{"compound": "NaLiSe", "space_group": "Pnma", "method": "r2SCAN", "α_e": 1.42, "polaron binding energy for electrons [meV]": 47, "electron polaron mass [mₑ]": 0.34, "Fröhlich electron-phonon coupling parameter for holes": 3.09, "E_bind of the hole polaron [meV]": 106, "effective longitudinal optical phonon frequency [meV]": 33}
{"compound": "RbTl2Br4", "space_group": "P2/m, #10", "method": "r2SCAN+rVV10", "electron density-of-states effective mass [mₑ]": 2.6, "N_C (300 K) [cm⁻³]": 1e+20, "energy separation to the next conduction band of the same spin [eV]": 2.97, "hole effective mass m_h* [mₑ]": 2.1, "valence band DOS mass [mₑ]": 7.3, "hole effective density of states (Nv) at 300 K [cm⁻³]": 4.9e+20}